Simulation summary

According to HSE06 with spin-orbit coupling where it matters, averaged at 300 K, over all directions, trigonal GaGeO$_{3}$ (space group P$\bar{3}$1m) (carriers: holes) has a direction-averaged hole mass from HSE06 of 0.86 m_0.

At the HSE06 with spin-orbit coupling where it matters, averaged at 300 K, over all directions level, Ga4SnSb2Te (space group I-4) (carriers: holes) shows a direction-averaged hole mass from HSE06 of 0.23 m_0.

According to HSE06 with spin-orbit coupling where it matters, averaged at 300 K, over all directions, rhombohedral boron subphosphide (space group R$\bar{3}$m) has a direction-averaged hole mass from HSE06 of 0.57 m_0.